Simulation summary

We ran PBEsol on Zr3Ta3AlIr (R3) (1 + 1 superlattice) and found that its density of states within about 0.4 eV of the Fermi level is 0.709 states/eV per atom.

We ran r²SCAN on a Rh substitutional on Ge in Hf₃Ge₂ (P4/mbm) (1/12 substitution) and found that its density of states within about 0.4 eV of the Fermi level is 0.644 states/eV per atom.

We ran r²SCAN+SOC on conduction electrons in Bi₃(TeO₆)(BO₃) (P6₃) and found that its Seebeck coefficient at 600 K (doping 1e+18 per cm³) is -597 μV/K, its Seebeck coefficient at 600 K (doping 1e+19 per cm³) is -400 μV/K, its Seebeck coefficient at 600 K (doping 1e+20 per cm³) is -207 μV/K and its Seebeck coefficient at 600 K (doping 1e+21 per cm³) is -50 μV/K.

When holes in the valence band of β-Zr₂O(PO₄)₂ is calculated with r²SCAN+SOC, the Seebeck coefficient at 600 K (doping 1e+18 per cm³) is 786 μV/K, the Seebeck coefficient at 600 K (doping 1e+19 per cm³) is 588 μV/K, the Seebeck coefficient at 600 K (doping 1e+20 per cm³) is 390 μV/K and the Seebeck coefficient at 600 K (doping 1e+21 per cm³) is 199 μV/K.

When La₄MnSe₇ (Cm) is calculated with r²SCAN+rVV10, the mean Bader basin volume (La) is 22.0 Å³, the mean Bader basin volume (Mn) is 13.2 Å³ and the mean Bader basin volume (Se) is 33.5 Å³.

We ran optB88-vdW on 1T-TiTe2 (P-3m1) (+1.5% shear strain between [1-100] and [0001]) and found that its density of states within about 0.2 eV of the Fermi level is 0.496 states/eV per atom, its mean Fermi velocity is 3.538 10⁵ m/s, its energy relative to the unstrained cell is 0.302 meV/atom and its shear stress is 0.178 GPa.

When Sc₆SnSi₂ (Immm) is calculated with r²SCAN, the calculated band gap is 0.00 eV.

When BaBe₂(BO₃)F₃ (P6₃) is calculated with r²SCAN+SOC, the valence spin splitting is 0.00 meV and the conduction spin splitting is 0.00 meV.